Calculations on Sr3Hf3Sb2P4 (space group P-1) with optB86b-vdW yield a DOS within ~0.4 eV of E_F of 0.224 states/eV per atom.

Calculations on Cu₄Zn₈Sn (space group C2/m) with BEEF-vdW yield a DOS within ~0.4 eV of E_F of 0.294 states/eV per atom.